Within r2SCAN, W3MoGeSi7 in Cm is found to have a cell volume V of 326.9 Å³ and a number of atoms in the cell of 24.
LaSc7Cr8Te8O48 in P-1 was studied in r2SCAN+U, where its cell volume V equals 825.8 Å³ and its number of formula units Z equals 1.
NiB in P63/mmc was studied in LDA, where its cell volume V (4 atoms) equals 32.48 Å³.
Within r2SCAN+SOC, LuIr3B2 in P6/mmm is found to have a cell volume V of 78.91 Å³ and a number of atoms in the cell of 6.
Within r2SCAN, Ca5Ni17Ge8 in Amm2 is found to have a cell volume V (60 atoms) of 889.2 Å³ and a volume per atom of 14.82 Å³.
Within SevenNet-0 (machine-learned potential), Mg6Sc6Zr2Ti in Fmmm is found to have a cell volume V of 1388 Å³, a number of formula units Z of 4 and a volume per atom of 23.13 Å³.
Within PBE, Hf2Ru5N7 in C2/m is found to have a cell volume V (Z = 2) of 289.5 Å³.
Within SevenNet-l3i5 (machine-learned potential), ZrWAl6 in C2/m is found to have a cell volume V (16 atoms) of 259.0 Å³.
Within MACE-MPA-0 (machine-learned potential), SnGeSi in Cm is found to have a cell volume V of 619.8 Å³ and a number of atoms in the cell of 24.
Within PBE, Hf2VCN2 in P3m1 is found to have a cell volume V of 65.91 Å³ and a number of formula units Z of 1.
Within rev-vdW-DF2, TaMo2S3Se3 in Cm is found to have a cell volume V (Z = 2) of 358.9 Å³.
Within WC, HFeSe2 in Pnnm (remark: doubtful) is found to have a cell volume V (8 atoms) of 114.0 Å³.
Hf3O5 in P21/c was studied in r2SCAN, where its cell volume V (Z = 4) equals 400.0 Å³ and its volume per atom equals 12.50 Å³.
Within HSE06+D3, Cu3TaTe2Se2 in Cmm2 is found to have a cell volume V of 369.3 Å³ and a number of formula units Z of 2.
Within LDA, InAu2Sb in Pmmm is found to have a cell volume V (4 atoms) of 87.86 Å³ and a volume per atom of 21.97 Å³.
rock salt NbC in Fm-3m was studied in LDA, where its cell volume V equals 86.90 Å³ and its number of formula units Z equals 4.
Within PET-OMat-S (machine-learned potential), HfCoSi in Pnma is found to have a cell volume V of 173.5 Å³, a number of formula units Z of 4 and a volume per atom of 14.46 Å³.
cubic BaSnO3 in Pm-3m was studied in HSE06, where its cell volume V (Z = 1) equals 70.00 Å³ and its volume per atom equals 14.00 Å³.
Within PBEsol, NdThNi4 in P6/mmm is found to have a cell volume V (6 atoms) of 106.3 Å³.
Within PBEsol, KZr2PbO6 in C2/c is found to have a cell volume V (Z = 4) of 705.9 Å³.
Within HSE06+D3, 2H-SnS2 in P-3m1 is found to have a cell volume V of 70.13 Å³, a number of formula units Z of 1 and a volume per atom of 23.38 Å³.
In6N5P in P3m1 was studied in PET-OMat-S (machine-learned potential), where its cell volume V equals 210.6 Å³ and its number of formula units Z equals 1.
Within r2SCAN, SrPtZn2 in R-3m is found to have a cell volume V (hexagonal axes, Z = 3) of 263.8 Å³.
Within SOGGA, TaNbC2 in P-6 is found to have a cell volume V (12 atoms) of 141.8 Å³ and a volume per atom of 11.82 Å³.